DFT results

Au1 Ba4 Sb2 in R-3m, no. 166
functional: r²SCAN+rVV10
hull distance: 50 meV/atom
cohesion energy: 3.72 eV/atom
DOS at the Fermi level: 0.57 per eV per atom
γ$_{bare}$: 9.38 mJ/(mol K²)
density: 5.93 g cm⁻³
E$_{form}$ (SOC): -1.097 eV/atom

La2 Ni1 Rh3 Si4 in P-4m2, no. 115
functional: r²SCAN
hull distance: 90 meV/atom
cohesion energy: 5.71 eV/atom
DOS at the Fermi level: 0.67 per eV per atom
γ$_{bare}$: 15.7 mJ/(mol K²)
density: 7.26 g cm⁻³

Ag5Br4F2 in C2/m
functional: r²SCAN+rVV10
hull distance: 74 meV/atom
cohesion energy: 2.75 eV/atom
DOS at the Fermi level: 0.46 per eV per atom
γ$_{bare}$: 11.9 mJ/(mol K²)
density: 5.95 g cm⁻³

Bi1 In2 Sn2 in P-3m1, no. 164
functional: r²SCAN+rVV10
hull distance: 138 meV/atom
cohesion energy: 2.83 eV/atom
DOS at the Fermi level: 0.52 per eV per atom
γ$_{bare}$: 6.15 mJ/(mol K²)
density: 8.19 g cm⁻³
E$_{form}$ (SOC): 0.124 eV/atom

Co1 Ni5 Te12 in C2/m, no. 12
functional: r²SCAN+rVV10
hull distance: 8 meV/atom
cohesion energy: 3.54 eV/atom
DOS at the Fermi level: 0.50 per eV per atom
γ$_{bare}$: 21.1 mJ/(mol K²)
density: 7.45 g cm⁻³
E$_{form}$ (SOC): -0.231 eV/atom

K2Cu3InF12 in C2/m
functional: r²SCAN
hull distance: 35 meV/atom
cohesion energy: 3.78 eV/atom
DOS at the Fermi level: 0.06 per eV per atom
γ$_{bare}$: 2.3 mJ/(mol K²)
density: 3.79 g cm⁻³

Mg3Au4Al in P4/mmm
functional: r²SCAN
hull distance: 17 meV/atom
cohesion energy: 3.36 eV/atom
DOS at the Fermi level: 0.26 per eV per atom
γ$_{bare}$: 4.88 mJ/(mol K²)
density: 10.79 g cm⁻³
E$_{form}$ (SOC): -0.566 eV/atom

Au6 Mg5 Sc1 in Immm, no. 71
functional: r²SCAN
hull distance: 13 meV/atom
cohesion energy: 3.41 eV/atom
DOS at the Fermi level: 0.35 per eV per atom
γ$_{bare}$: 9.8 mJ/(mol K²)
density: 10.44 g cm⁻³
E$_{form}$ (SOC): -0.669 eV/atom